Calculated properties

Formula & Space group & Method & Remark & Result & expt. \\
\hline
MnHfCl6 & R-3 & r2SCAN+U+rVV10 & - & antiferromagnetic ordering temperature 4.1 K; mean-field ordering temperature 5.1 K; paramagnetic Curie–Weiss temperature -9.8 K; bandwidth of the spin-wave dispersion 0.77 meV & - \\
barium titanium tantalum oxide (Ba$_2$TiTaO$_6$) & #71 & r2SCAN+U & - & antiferromagnetic ordering temperature 40 K; mean-field ordering temperature 55 K; paramagnetic Curie–Weiss temperature -79 K; bandwidth of the spin-wave dispersion 35 meV; largest spin-wave velocity 16 km s⁻¹; smallest spin wave velocity 13 km s⁻¹ & - \\
intermetallic Co$_2$ZnAl & #123 & r²SCAN & - & antiferromagnetic ordering temperature 173 K; mean-field ordering temperature 249 K; paramagnetic Curie–Weiss temperature -519 K; bandwidth of the spin-wave dispersion 463 meV; largest spin-wave velocity 150 km s⁻¹; smallest spin wave velocity 45 km s⁻¹ & - \\
Ra2VCl6 & P21/c & r2SCAN+U+rVV10 & - & antiferromagnetic ordering temperature 1.6 K; mean-field ordering temperature 3.5 K; paramagnetic Curie–Weiss temperature -9.6 K; bandwidth of the spin-wave dispersion 1.1 meV; largest spin-wave velocity 0.85 km s⁻¹ & - \\
C2 Co1 Li6 O14 P2 V1 & #6 & r2SCAN+U & - & antiferromagnetic ordering temperature 3.8 K; mean-field ordering temperature 15 K; paramagnetic Curie–Weiss temperature -15 K & - \\
strontium ruthenium oxide (SrRu$_2$O$_6$) & #193 & r²SCAN & - & antiferromagnetic ordering temperature 323 K; mean-field ordering temperature 792 K; paramagnetic Curie–Weiss temperature -899 K; bandwidth of the spin-wave dispersion 166 meV & SrRu2O6 (P-31m): Néel temperature 560 K \\
B2 Fe1 Li3 O6 & #2 & r2SCAN+U & - & antiferromagnetic ordering temperature 7.0 K; mean-field ordering temperature 16 K; paramagnetic Curie–Weiss temperature -19 K; bandwidth of the spin-wave dispersion 1.8 meV; largest spin-wave velocity 0.97 km s⁻¹; smallest spin wave velocity 0.26 km s⁻¹ & - \\
As1 Ir1 Mg1 O6 & #163 & r²SCAN & - & antiferromagnetic ordering temperature 262 K; mean-field ordering temperature 453 K; paramagnetic Curie–Weiss temperature 419 K; bandwidth of the spin-wave dispersion 195 meV; largest spin-wave velocity 11 km s⁻¹; smallest spin wave velocity 3.0 km s⁻¹ & - \\
calcium manganese nitride (Ca$_2$MnN$_2$) & #12 & r²SCAN & - & antiferromagnetic ordering temperature 115 K; mean-field ordering temperature 970 K; paramagnetic Curie–Weiss temperature -980 K; bandwidth of the spin-wave dispersion 108 meV; smallest spin wave velocity 27 km s⁻¹ & - \\
Fe1 Mg2 O6 Sb1 & #11 & r²SCAN & - & antiferromagnetic ordering temperature 163 K; mean-field ordering temperature 350 K; paramagnetic Curie–Weiss temperature -318 K; bandwidth of the spin-wave dispersion 39 meV; largest spin-wave velocity 21 km s⁻¹; smallest spin wave velocity 5.7 km s⁻¹ & - \\
bismuth scandium chromium oxide (BiScCr$_2$O$_6$) & #146 & r2SCAN+U & - & antiferromagnetic ordering temperature 59 K; mean-field ordering temperature 89 K; paramagnetic Curie–Weiss temperature -52 K; bandwidth of the spin-wave dispersion 16 meV; largest spin-wave velocity 4.4 km s⁻¹ & - \\
TlMnRuO6 & P312 & r²SCAN & - & antiferromagnetic ordering temperature 66 K; mean-field ordering temperature 163 K; paramagnetic Curie–Weiss temperature -217 K & - \\
Cu10 Mn2 S13 Sb4 & #121 & r²SCAN & - & antiferromagnetic ordering temperature 88 K; mean-field ordering temperature 145 K; paramagnetic Curie–Weiss temperature -143 K; bandwidth of the spin-wave dispersion 15 meV; largest spin-wave velocity 8.7 km s⁻¹; smallest spin wave velocity 5.8 km s⁻¹ & - \\
lanthanum nickel palladium oxide (La$_2$NiPdO$_6$) & #12 & r²SCAN & - & antiferromagnetic ordering temperature 108 K; mean-field ordering temperature 133 K; bandwidth of the spin-wave dispersion 37 meV & - \\
vanadium monoarsenide & #63 & r²SCAN & The state that began with all its spins parallel has lost its moments, and lies 173 meV per spin above this order in r2SCAN, which is far more than parallel spins do in the model. So its spins don't follow the model, and none of these values can be relied on & antiferromagnetic ordering temperature 510 K; mean-field ordering temperature 684 K; bandwidth of the spin-wave dispersion 361 meV & - \\
Gd2 O11 Te4 & #15 & r²SCAN & - & antiferromagnetic ordering temperature 1.6 K; mean-field ordering temperature 4.5 K; paramagnetic Curie–Weiss temperature -4.3 K; bandwidth of the spin-wave dispersion 0.33 meV; largest spin-wave velocity 0.16 km s⁻¹ & - \\